Calculated properties

compound  space group  method  result
cubic Rb2NaBiAt6  Fm-3m, cubic  r²SCAN+rVV10  unit cell volume (40 atoms) 1946 Å³
orthorhombic As2SeS2  Pmn2_1, orthorhombic  r²SCAN+rVV10  unit cell volume 267.8 Å³; number of atoms in the cell 10; volume per atom 26.78 Å³
orthorhombic Rb2AgF3  Immm, orthorhombic  r2SCAN meta-GGA  unit cell volume 232.8 Å³; number of formula units Z 2
Th3OsIrGa2  Imm2  r2SCAN meta-GGA  unit cell volume (14 atoms) 322.7 Å³
monoclinic Na5HBr3F  Cm, monoclinic  SevenNet-l3i5 (machine-learned potential)  unit cell volume (Z = 2) 454.1 Å³; volume per atom 22.71 Å³
orthorhombic NiRh2Ir  Pmmm, orthorhombic  r2SCAN meta-GGA  unit cell volume (4 atoms) 52.68 Å³
monoclinic Ti2V3Mo2  C2/m, monoclinic  HSE12s  unit cell volume 203.8 Å³; number of atoms in the cell 14
orthorhombic Mo2CuGa5  Cmmm, orthorhombic  r2SCAN meta-GGA  unit cell volume (16 atoms) 231.4 Å³
trigonal HfTiN2  P-3m1, trigonal  DFT (PBEsol)  unit cell volume 43.25 Å³; number of formula units Z 1
triclinic TiAgBr6  P-1, triclinic  r2SCAN meta-GGA  unit cell volume (8 atoms) 251.0 Å³
tetragonal AgZnAsO4  I-4, tetragonal  SevenNet-l3i5 (machine-learned potential)  unit cell volume (14 atoms) 218.2 Å³
tetragonal MnNi3Sn8  P422, tetragonal  DFT (PBEsol)  unit cell volume (12 atoms) 223.5 Å³
orthorhombic Ta8CuAu3  Pmmm, orthorhombic  r2SCAN meta-GGA  unit cell volume 206.0 Å³; number of atoms in the cell 12; volume per atom 17.17 Å³
tetragonal AgPO2  P4mm, tetragonal  PBE+D3(BJ)  unit cell volume (4 atoms) 48.88 Å³
wurtzite InAs  P6_3mc, hexagonal  r²SCAN+rVV10  unit cell volume 112.5 Å³; number of atoms in the cell 4
triclinic MnTaO3F  P-1, triclinic  r²SCAN+U  unit cell volume (12 atoms) 155.2 Å³
orthorhombic CuZnO2  Pmmn, orthorhombic  MACE-MPA-0 (machine-learned potential)  unit cell volume 79.40 Å³; number of atoms in the cell 8
tetragonal ZrIr2Si2  I4/mmm, tetragonal  SevenNet-l3i5 (machine-learned potential)  unit cell volume (10 atoms) 157.1 Å³
orthorhombic NaAg2BiTe4  Fmm2, orthorhombic  DFT-LDA  unit cell volume (Z = 4) 1109 Å³
orthorhombic CaRuIn4  Pmma, orthorhombic  r2SCAN meta-GGA  unit cell volume 278.9 Å³; number of formula units Z 2
Ni3Ag6In2  C2/m  r2SCAN meta-GGA  unit cell volume (22 atoms) 349.9 Å³
orthorhombic RbK2InAs2  Pbcm, orthorhombic  r²SCAN+rVV10  unit cell volume (24 atoms) 804.0 Å³
CaScTaAu2  I-4m2  WC  unit cell volume (10 atoms) 224.7 Å³
monoclinic Mg5Sn2  C2/m, monoclinic  PET-OMAD-S (machine-learned potential)  unit cell volume (Z = 2) 312.3 Å³
ZrNi2Sn  P63/mmc  HSE06 hybrid DFT  unit cell volume 125.9 Å³; number of formula units Z 2; volume per atom 15.73 Å³
tetragonal GeMoO5  P4/n, tetragonal  r²SCAN+U+rVV10  unit cell volume 168.0 Å³; number of atoms in the cell 14
tetragonal ScO2  I4_1/amd, tetragonal  HSE06 hybrid DFT  unit cell volume (Z = 4) 167.1 Å³
tetragonal Mo2N  -  PET-OMat-S (machine-learned potential)  unit cell volume 144.7 Å³; number of atoms in the cell 12; volume per atom 12.06 Å³
Co2Ni12CuAg  Cmmm  r2SCAN meta-GGA  unit cell volume 354.3 Å³; number of atoms in the cell 32
Tl3AsSe3  R3m  DFT (PBEsol)  unit cell volume (hexagonal axes, Z = 3) 584.3 Å³
cubic Cu3Ge  Pm-3m, cubic  vdW-DF3-opt2  unit cell volume (Z = 1) 49.76 Å³
monoclinic (NO2)MoOF5  Cm, monoclinic  r²SCAN+rVV10  unit cell volume (20 atoms) 253.2 Å³